Calculated properties

Compound; Symmetry; System; Theory; Remark; Result; measured
Ta2NbAlB8; P6/mmm; -; DFT-r2SCAN; -; "absolute value of eQV_zz/h at the niobium nucleus 44.5 MHz; highest NQR transition frequency for Nb 7.41 MHz; principal component of the electric field gradient at the aluminum site 0.89 ×10²¹ V/m²; EFG asymmetry (Al) 0.00; absolute value of eQV_zz/h at the aluminum nucleus 3.15 MHz; highest NQR transition frequency for Al 0.944 MHz"; -
orthorhombic lithium gadolinium gold oxide (LiGd4AuO8); Cmmm; -; DFT-r2SCAN; -; "principal component of the electric field gradient at the lithium site 0.34 ×10²¹ V/m²; EFG asymmetry (Li) 0.00; absolute value of eQV_zz/h at the lithium nucleus 0.331 MHz; highest NQR transition frequency for Li 0.166 MHz"; -
Y3InC; Pm-3m; holes; HSE06 + SOC; -; "(PF/τ)_max (300 K) 5.5 ×10¹⁰ W/(m K² s); (PF/τ)_max (600 K) 18 ×10¹⁰ W/(m K² s); (PF/τ)_max (900 K) 30 ×10¹⁰ W/(m K² s)"; -
D03-ordered triiron aluminide; -; -; PET-OMat-S (machine-learned potential); -; atomic volume 11.7 Å3/atom; -
TiV2Pt; Ama2; -; DFT-r2SCAN; -; "maximum integrated spin magnetization within an atomic sphere 0.66 Bohr magnetons; total energy of the lowest non-AM ordering minus that of the lowest AM ordering -3.7 meV per magnetic atom"; -
Pm-3m BaSnO3(100) on P-42m AgIn5Se8(001); -; -; r2SCAN+rVV10 with HSE06 band edges; -; "ΔEv (BaSnO3 relative to AgIn5Se8) -0.534 eV; ΔEc (BaSnO3 relative to AgIn5Se8) 0.870 eV"; -
K2Li2SeS; P4mm; -; r2SCAN shifted to the HSE06 gap; -; "direct absorption onset at α = 1 μm⁻¹ 3.85 eV; computed absorption onset relative to the band gap 0.06 eV; direct absorption onset at α = 10 μm⁻¹ 4.60 eV; absorption coefficient at 589 nm from direct transitions 0.00 per μm; limiting efficiency of a 0.5-micrometre-thick solar cell based on the direct absorption spectrum 0.2 %"; -
trigonal potassium strontium neptunium chloride (KSrNpCl6); P-31c; -; r2SCAN+U; -; "convex hull distance ΔE_hull 63 meV per atom; mass per unit volume 3.10 g cm⁻³"; -
C2H16B9N; P21; -; r2SCAN+rVV10; -; "average Bader charge of C 0.54 e; average Bader charge of H -0.46 e; average Bader charge of B 0.88 e; average Bader charge of N -1.61 e"; -
LaCoAl; P21/c; -; DFT-r2SCAN; -; "average Bader charge of La 1.15 e; average Bader charge of Co -2.13 e; average Bader charge of Al 0.98 e"; -
indium phosphide; -; complex of O at the P position and the P vacancy (OP–VP); DFT-r2SCAN; "the host may rearrange around O_P–v_P(+2); at or just beyond a band edge in HSE06"; (2+/4+) thermodynamic transition level above the valence band edge -0.37 eV; -
B2 RhY; Pm-3m; -; vdW-DF2; -; E_form -0.99 eV atom⁻¹; formation enthalpy -152 kJ/mol (298 K, high temperature calorimetry)